## As3 Pb1 Ta4 (Pmm2)
r²SCAN results
volume: 18.7 Å^3/atom

## layered LiRhO2 (R-3m)
MS2 results
computed minimum vertical band gap: 2.113 eV